Simulation summary

Crystal; Symmetry; Method; Result
Tl2WO6; Pbcn; r²SCAN+rVV10; unit-cell volume (36 atoms) 466.2 Å³
Mg3SnO; Pm-3m; r²SCAN; unit-cell volume (5 atoms) 82.08 Å³
Ba5Sb2OSe; P4/mmm; HSE; unit-cell volume (9 atoms) 333.9 Å³
lead zirconium oxide; Amm2; r²SCAN; "unit-cell volume (Z = 2) 146.8 Å³; volume per atom 14.68 Å³"
Ni3Se4O10Cl2; C2/m; r²SCAN+U; unit-cell volume (38 atoms) 555.6 Å³
chalcopyrite CuBSe2; I-42d; r²SCAN; "unit-cell volume 270.2 Å³; number of atoms in the cell 16; volume per atom 16.89 Å³"
TaAlCo4; F-43m; GGA-PBEsol; unit-cell volume (24 atoms) 283.8 Å³
D022 niobium trialuminide; -; GGA-PBE; "unit-cell volume 127.9 Å³; number of atoms in the cell 8; volume per atom 15.99 Å³"
HgInAsSe; R3m; r²SCAN; unit-cell volume (hexagonal axes, 12 atoms) 348.8 Å³
Ga7As5Se3; P213; r²SCAN+rVV10; unit-cell volume (60 atoms) 1392 Å³
AgSe; I4/m; GGA-PBEsol; "unit-cell volume 381.1 Å³; number of formula units Z 8"
YAlInN3; P3m1; r²SCAN+rVV10; "unit-cell volume (Z = 1) 70.60 Å³; volume per atom 11.77 Å³"
PbAs2O6; P-31m; GGA-PBEsol; "unit-cell volume 114.5 Å³; number of formula units Z 1"
Hg2PbGeP4; I-4; SCAN0; "unit-cell volume 379.4 Å³; number of atoms in the cell 16; volume per atom 23.71 Å³"
Kr; Im-3m; r²SCAN+rVV10; "unit-cell volume (2 atoms) 88.75 Å³; volume per atom 44.37 Å³"
YFe2B2; I4/mmm; GGA-PBE; "unit-cell volume 122.8 Å³; number of atoms in the cell 10"